| crystal | space group | functional | remark | result |
|---|---|---|---|---|
| Y₃Sc₂Ga₃O₁₂ | P31m | r2SCAN | - | unit cell volume 731.4 Å³; number of atoms in the cell 60 |
| V₂GeN | P6₃/mmc | r2SCAN | - | unit cell volume 95.20 Å³; number of formula units Z 2 |
| Al₄PNS₃ | P6̄m2 | PBEsol | - | unit cell volume 150.5 Å³; number of formula units Z 1 |
| zinc-blende HfN | - | PBEsol | - | unit cell volume (8 atoms) 115.3 Å³ |
| Ba₃Sr₂ZnO₆ | C2 | PBEsol | - | unit cell volume 429.1 Å³; number of atoms in the cell 24; volume per atom 17.88 Å³ |
| Rh3P3I5Br | P31m | PET-MAD-S 1.6+D3(BJ) (machine-learned potential) | - | unit cell volume 302.0 Å³; number of atoms in the cell 12; volume per atom 25.17 Å³ |
| SnGaBr5 | Immm | PBEsol | - | unit cell volume (14 atoms) 457.5 Å³; volume per atom 32.68 Å³ |
| Ti₈Sn | I4/mmm | r2SCAN+rVV10 | - | unit cell volume (18 atoms) 316.1 Å³ |
| HgGeSe | Pmn2₁ | r2SCAN | doubtful: it relaxed to a cell whose proportions differ from the given one's by over 8% | unit cell volume (6 atoms) 166.5 Å³ |
| V₃Mn₃Ge₂ | Pmm2 | PBEsol | - | unit cell volume 95.82 Å³; number of atoms in the cell 8 |
| calcite-type GaBO3 | R-3c | r2SCAN | - | unit cell volume (hexagonal axes) 258.4 Å³; number of formula units Z 6; volume per atom 8.614 Å³ |
| HfPd | Pmma | r2SCAN | - | unit cell volume 72.74 Å³; number of atoms in the cell 4; volume per atom 18.18 Å³ |